Calculated properties

1. hexagonal close-packed Zn: PET-MAD-S 1.6 (machine-learned potential) unit cell volume 30.21 Å³, number of atoms in the cell 2, volume per atom 15.10 Å³
2. monoclinic NaAgF2 (No. 12): HSE unit cell volume (Z = 2) 128.7 Å³
3. cubic SnZn3 (No. 221): LDA unit cell volume 66.55 Å³, number of formula units Z 1, volume per atom 16.64 Å³
4. rhombohedral Mg2CdZnS4 (No. 160): sX-LDA unit cell volume (hexagonal axes) 414.8 Å³, number of atoms in the cell 24, volume per atom 17.28 Å³
5. hexagonal Sr6ZnBi2 (No. 189): r²SCAN unit cell volume (9 atoms) 349.4 Å³, volume per atom 38.82 Å³
6. orthorhombic PbRu3O8 (No. 71): r²SCAN unit cell volume (24 atoms) 274.3 Å³
7. trigonal LaGa2Ge2 (No. 164): r²SCAN unit cell volume (Z = 1) 114.1 Å³
8. filled skutterudite PrFe4P12: BEEF-vdW unit cell volume (34 atoms) 479.7 Å³
9. cubic NbIr3 (No. 221): GGA-PBEsol unit cell volume 58.51 Å³, number of atoms in the cell 4
10. orthorhombic Mg2LaPd2 (No. 69): GGA-PBEsol unit cell volume 419.2 Å³, number of formula units Z 4, volume per atom 20.96 Å³
11. Cd2Sn2AsP3 (Fmm2): SevenNet-0 (machine-learned potential) unit cell volume (32 atoms) 860.0 Å³, volume per atom 26.88 Å³
12. B33 ZrPd: r²SCAN unit cell volume (8 atoms) 152.2 Å³, volume per atom 19.02 Å³